| formula | space group | functional | result |
|---|---|---|---|
| Hf2InSc2N5 | R-3m, No. 166 | CHGNet 0.3.0 (machine-learned potential) | unit cell volume (hexagonal axes, Z = 3) 404.0 Å³; volume per atom 13.47 Å³ |
| Sc13Zr3 | Amm2 | r²SCAN | unit cell volume 786.2 Å³; number of formula units Z 2 |
| Ni4Hf4SiGe3 | P-43m, No. 215 | GGA-PBE | unit cell volume 199.1 Å³; number of formula units Z 1 |
| SnLu4Ge3O14 | R-3m, No. 166 | r²SCAN | unit cell volume (hexagonal axes) 741.2 Å³; number of atoms in the cell 66 |
| Au2CuMn | P4/mmm, No. 123 | r²SCAN | unit cell volume 61.92 Å³; number of formula units Z 1 |
| NiGd2 | Pnma, No. 62 | GGA-PBE | unit cell volume 288.8 Å³; number of formula units Z 4 |
| NbTa2N3 | P-62m, No. 189 | r²SCAN | unit cell volume (Z = 1) 68.46 Å³ |
| HgNiYSi2 | I-4m2, No. 119 | optB86b-vdW | unit cell volume 173.3 Å³; number of atoms in the cell 10 |
| Na4Cr3VSe8 | R-3m | r²SCAN | unit cell volume (hexagonal axes, 48 atoms) 998.9 Å³ |
| HgZn7S6Te2 | P3m1 | SevenNet-0 (machine-learned potential) | unit cell volume 372.3 Å³; number of formula units Z 1 |
| Ca4Ni4AlCd | Pmmm | r²SCAN | unit cell volume (Z = 1) 202.2 Å³; volume per atom 20.22 Å³ |
| Zr2N2Te | Immm | GGA-PBEsol | unit cell volume 192.4 Å³; number of formula units Z 2 |
| Li3As (lithium arsenide) | P63/mmc, No. 194 | PET-OMAD-S (machine-learned potential) | unit cell volume (8 atoms) 125.9 Å³ |
| Zn4CuNi2 | I4/mmm, No. 139 | r²SCAN | unit cell volume 183.7 Å³; number of formula units Z 2; volume per atom 13.12 Å³ |
| CoSn2 (cobalt distannide) | I4/mcm, No. 140 | LDA | unit cell volume 207.9 Å³; number of atoms in the cell 12 |
| ThCr2Si2-type Pd2LaAs2 | - | r2SCAN+D3 | unit cell volume (10 atoms) 192.1 Å³ |